Formula  Symmetry  Case  Theory  Result  measured
RhPdP  Pnma  (0 0 1) face, Pd-terminated, with P beneath  r2SCAN meta-GGA  surface energy 1.47 J/m²  -
Mg3CrN3  Cmcm  -  r2SCAN meta-GGA  electron effective mass 1.50 electron masses  -
NaSbPo$_{2}$  C2/c  -  r2SCAN+rVV10  sunlight absorbed by an opaque piece 48 %; daylight through a 10 nm film 17 %; width of hyperbolic range 0.00 eV; mean interband ε2 from 800 to 2500 nm 12  -
Ba$_{5}$Re$_{3}$O$_{15}$Cl  P6$_{3}$cm  -  r2SCAN shifted to the HSE06 gap  refractive index at 589 nm (across c) 2.09; refractive index at 589 nm (along c) 2.00  -
ZrCuGeAs  P4/nmm  -  r2SCAN meta-GGA  states at the Fermi level per eV per atom of its element (Zr 4d) 0.38; states at the Fermi level per eV per atom of its element (Cu 3d) 0.075; states at the Fermi level per eV per atom of its element (Ge 4s) 0.007; states at the Fermi level per eV per atom of its element (Ge 4p) 0.24; states at the Fermi level per eV per atom of its element (As 4s) 0.052; states at the Fermi level per eV per atom of its element (As 4p) 0.19  -
Zr$_{4}$SiN$_{2}$  Cmcm  -  r2SCAN meta-GGA  states at the Fermi level 0.42 per eV per atom  -
Rb$_{6}$AuCl$_{4}$  Cmcm  -  r2SCAN+rVV10  nearest neighbours (Rb–Cl) 3.24 Å; nearest neighbours (Rb–Au) 3.45 Å  -
HfPt$_{9}$In$_{2}$  P4/mmm  -  r2SCAN meta-GGA  reflectance (450 nm) 63 %; reflectance (550 nm) 62 %; reflectance (633 nm) 62 %; reflectance (650 nm) 61 %  -
Cr2CoNi  Pmmm  -  r2SCAN meta-GGA  formation energy 0.12 eV per atom  -
Ag$_{6}$F$_{5}$  C2/m  -  r2SCAN meta-GGA  daylight through a 10 nm film 67 %; width of hyperbolic range 0.25 eV; mean interband ε2 from 800 to 2500 nm 1.2  -
Li$_{2}$S(111) [Fm-3m]/MnTe(0001) [P6$_{3}$/mmc] interface  -  -  r2SCAN+rVV10 with HSE06 band edges  valence offset (film less substrate) -0.104 eV; conduction offset (film less substrate) 3.16 eV  -
C20H19F  P-1  -  r2SCAN+rVV10  electron effective mass 2.20 electron masses  -
CsHSe  I4mm  -  vdW-DF2  formation energy -0.85 eV per atom  CsHSe (Pm-3m): formation enthalpy = -36.7 kcal/mol (298 K)
Pd$_{4}$Ag$_{5}$  C2/m  -  MS0  density of states within about 0.2 eV of the Fermi level 0.379 states/eV per atom  -
Ta5Ga3  I4/mcm  -  r2SCAN meta-GGA  states at the Fermi level per eV per atom of its element (Ta 5d) 0.74; states at the Fermi level per eV per atom of its element (Ga 4s) 0.016; states at the Fermi level per eV per atom of its element (Ga 4p) 0.11  -
Al4Se4TeS  Pmm2  -3% biaxial strain in the (100) plane  mBJ  calculated smallest direct gap 3.119 eV  -